GFN1-xTB (tight binding) gives trigonal TiMo2S5Se (P3m1) (remark: doubtful: it relaxed to a cell whose proportions differ from the given one's by over 8%) a conventional cell volume of 160.9 Å³ and a number of atoms in the cell of 9.
DFT-LDA gives orthorhombic NbW2Si6 (C222) a unit cell volume (Z = 2) of 242.8 Å³.